Simulation summary

Task: estimate the r2SCAN meta-GGA result for TiCo6P4 (#187).
Answer: resistivity–mean free path product along the worst axis 51.6 ×10⁻¹⁶ Ω m² and transport spin polarisation 97 %

Q: What does r2SCAN meta-GGA give for MgNbGe (P4/nmm)?
A: The resistivity–mean free path product along the worst axis is 71.1 ×10⁻¹⁶ Ω m².

Task: estimate the r2SCAN meta-GGA result for Au6AlGe (#139).
Answer: resistivity–mean free path product along the worst axis 14.3 ×10⁻¹⁶ Ω m²

Task: estimate the r2SCAN+rVV10 result for BaAg2BiSb (#129).
Answer: resistivity–mean free path product along the worst axis 163 ×10⁻¹⁶ Ω m²

Task: estimate the r2SCAN meta-GGA result for Sr3LaMg4 (#123).
Answer: resistivity–mean free path product along the worst axis 36.9 ×10⁻¹⁶ Ω m² and transport spin polarisation -15 %

Q: What does r2SCAN meta-GGA give for TmPtGa (#62)?
A: The resistivity–mean free path product along the worst axis is 24.2 ×10⁻¹⁶ Ω m².

Task: estimate the r2SCAN meta-GGA result for HfTa2Ga (Cmcm).
Answer: resistivity–mean free path product along the worst axis 24.7 ×10⁻¹⁶ Ω m²

Task: estimate the r2SCAN meta-GGA result for Ba8PdPtAu2 (#10).
Answer: resistivity–mean free path product along the worst axis 51.2 ×10⁻¹⁶ Ω m²

Q: What does r2SCAN meta-GGA give for Ba2Rh3Sn (R-3m)?
A: The resistivity–mean free path product along the worst axis is 20.4 ×10⁻¹⁶ Ω m².

Q: What does r2SCAN meta-GGA give for NpPd2Ge2 (#139)?
A: The resistivity–mean free path product along the worst axis is 18.9 ×10⁻¹⁶ Ω m².

Task: estimate the r2SCAN meta-GGA result for Ba2Au4InGa3 (#115).
Answer: resistivity–mean free path product along the worst axis 27.1 ×10⁻¹⁶ Ω m²

Q: What does r2SCAN meta-GGA give for V6CrGa (#38)?
A: The resistivity–mean free path product along the worst axis is 18.9 ×10⁻¹⁶ Ω m².